Task: estimate the PBEsol result for hexagonal CaAc3 in P63/mmc, #194.
Answer: unit-cell volume 334.5 Å³ and number of atoms in the cell 8

Task: estimate the r2SCAN result for monoclinic NaLiZn3O4 in Cm, #8.
Answer: cell volume V (18 atoms) 204.5 Å³

Q: What does PBEsol give for hexagonal WGe2 in P6222, #180?
A: The cell volume is 134.4 Å³ and the number of atoms in the cell is 9.

Q: What does r2SCAN+rVV10 give for cubic Cs2Sn2O3 in I213, #199?
A: The unit cell volume is 707.0 Å³, the number of formula units Z is 4 and the volume per atom is 25.25 Å³.

Q: What does PBEsol give for tetragonal Pb3Hf2S7 in I4/mmm, #139?
A: The volume of the unit cell (Z = 2) is 579.0 Å³ and the volume per atom is 24.12 Å³.

Q: What does r2SCAN give for orthorhombic Ir2Si3 in Cmc21, #36?
A: The cell volume V (Z = 4) is 287.6 Å³ and the volume per atom is 14.38 Å³.

Q: What does HSEsol give for CdZnSe2 in P-4m2?
A: The conventional cell volume (4 atoms) is 100.0 Å³ and the volume per atom is 25.00 Å³.

Task: estimate the r2SCAN result for hexagonal TmRhIn in P-62m, #189.
Answer: unit cell volume 183.6 Å³, number of atoms in the cell 9 and volume per atom 20.40 Å³